PbSnO3 (P63mc) by DFT (r2SCAN) -> ΔHf -1.44 eV per atom
KH2PO2 (C2/c) by r2SCAN+rVV10 -> ΔHf -1.47 eV per atom
Hf2ZrTiS4Se4 (C2/m) by SevenNet-0+D3(BJ) (machine-learned potential) -> ΔHf -1.44 eV per atom
V4ReRu (P4/mmm) by DFT (r2SCAN) -> ΔHf -0.39 eV per atom
InAl3NAs3 (Pmm2) by DFT (PBEsol) -> ΔHf -0.37 eV per atom
VSn (P-1) by DFT (r2SCAN) -> ΔHf -0.05 eV per atom
Ag8In (I4/mmm) by DFT (r2SCAN) -> ΔHf -0.02 eV per atom
Ba6AgSe2I3 (C2/m) by r2SCAN+rVV10 -> ΔHf -1.63 eV per atom
Zr3Si5C8 (P3m1) by DFT (r2SCAN) -> ΔHf -0.14 eV per atom
Sr5InAl2 (I4/mcm) by DFT (r2SCAN) -> ΔHf -0.28 eV per atom
Ag6Au3In (P21/m) by DFT (r2SCAN) -> ΔHf -0.06 eV per atom
PbHfGe2O7 (C2) by DFT (r2SCAN) -> ΔHf -2.26 eV per atom
Ag2CuTeSe4 (I-4) by r2SCAN+rVV10 -> ΔHf 0.00 eV per atom
Tl2B2Se7 (C2/c) by DFT (r2SCAN) -> ΔHf -0.29 eV per atom
TiPt (P21/m) by DFT (r2SCAN) -> ΔHf -1.01 eV per atom
Nb5AlSn2 (I4/mcm) by DFT (r2SCAN) -> ΔHf -0.29 eV per atom